Computed values

r2SCAN meta-GGA gives Ni2Al (P2/m) a cell volume (Z = 4) of 134.3 Å³.